Computed values

We ran DFT-r2SCAN on Ni$_5$Ir [Amm2, #38] and found that its absolute value of the spin moment μ$_S$ at the Ir site (SOC included) is 0.71 μB and its net spin moment with SOC is 4.54 μB per formula unit.
When Ba2CaAmO6 [P21/c] is calculated with DFT-r2SCAN, the absolute value of the spin moment μ$_S$ at the Am site (SOC included) is 2.93 μB and the net spin moment with SOC is 2.87 μB per formula unit.